compound	space group	theory	remark	heat of formation [eV atom⁻¹]	measured
LiAgIn2Se4	I-4	r2SCAN meta-GGA	-	-0.8	-
ZrTaAlC	P-3m1, trigonal	r2SCAN meta-GGA	-	-0.6	-
Hf₂ZrTiSi₈	C222, orthorhombic	DFT-LDA	doubtful: it includes the strain energy of another functional's geometry	-0.6	-
Cu₂FeAsO₆	P1, triclinic	r²SCAN+U	-	-1.2	-
belloite (Cu(OH)Cl)	-	r²SCAN+rVV10	-	-0.9	-
Hg₄Zn₄Se₃S₅	P1, triclinic	DFT (PBEsol)	-	-0.5	-
Rb₂Th₂Se₅	Cmce, orthorhombic	r²SCAN+rVV10	-	-1.9	-
Cs₄BaI₅	I4/m, tetragonal	r2SCAN meta-GGA	-	-1.7	-
MgPd₃Au₂	P-3m1, trigonal	r2SCAN meta-GGA	-	-0.4	-
Zn₂TeSe	I-42d, tetragonal	r²SCAN+rVV10	-	-0.7	-
BaSbO3	C2/m	r2SCAN meta-GGA	-	-2.2	-
Na₄OAt₂	I4/mmm, tetragonal	r²SCAN+rVV10	-	-1.3	-
LaAu₃Al₂	Cmcm, orthorhombic	r2SCAN meta-GGA	-	-0.8	-
PH4Br	P4/nmm	r²SCAN+rVV10	-	-0.2	formation enthalpy = -29.5 kcal/mol (298 K, reaction and dissociation heats)
C₂H₈I₃NSn	Pna2₁, orthorhombic	r²SCAN+rVV10	-	-0.3	-